crystal  space group  case  theory  remark  result
BiSbTe₂S  R3m  mobile holes (h⁺)  r2SCAN + SOC  The undoped crystal's own electrons and holes change the coefficient by 10 μV/K or more up to 10¹⁸ per cm³ at 300 K, up to 10¹⁹ at 600 K and up to 10²⁰ at 900 K, and the second set's often at heavier doping and lower temperature too. Those values hang on the gap, and on giving electrons and holes the same relaxation time. r2SCAN usually makes a gap too narrow. HSE06 gives these bands a gap of 0.05 eV  300 K Seebeck coefficient when doped to 1e+19 carriers per cubic centimeter 159 μV/K; 300 K Seebeck coefficient when doped to 1e+20 carriers per cubic centimeter 124 μV/K; 300 K Seebeck coefficient when doped to 1e+21 carriers per cubic centimeter 47 μV/K
antifluorite Rb₂S  Fm3̄m  conduction-band electrons  HSE06 + SOC  -  300 K Seebeck coefficient when doped to 1e+18 carriers per cubic centimeter -360 μV/K; 300 K Seebeck coefficient when doped to 1e+19 carriers per cubic centimeter -174 μV/K; 300 K Seebeck coefficient when doped to 1e+20 carriers per cubic centimeter -50 μV/K
Al₂HfO₅  Cmcm  mobile holes (h⁺)  r2SCAN + SOC  -  300 K Seebeck coefficient when doped to 1e+18 carriers per cubic centimeter 566 μV/K; 300 K Seebeck coefficient when doped to 1e+19 carriers per cubic centimeter 370 μV/K; 300 K Seebeck coefficient when doped to 1e+20 carriers per cubic centimeter 199 μV/K; 300 K Seebeck coefficient when doped to 1e+21 carriers per cubic centimeter 106 μV/K
Sr₂InF₇  P2₁/c  mobile holes (h⁺)  r2SCAN + SOC  The holes are so heavy that they may hop rather than move in bands, which the calculation assumes  300 K Seebeck coefficient when doped to 1e+18 carriers per cubic centimeter 831 μV/K; 300 K Seebeck coefficient when doped to 1e+19 carriers per cubic centimeter 632 μV/K; 300 K Seebeck coefficient when doped to 1e+20 carriers per cubic centimeter 434 μV/K; 300 K Seebeck coefficient when doped to 1e+21 carriers per cubic centimeter 237 μV/K